Simulation summary

PBEsol+DMFT gives orthorhombic W-Rh-Pt compound WRhPt(110) in Imm2 (8.9 Å film) an electronic heat capacity coefficient of 7.137 mJ/(mol K²).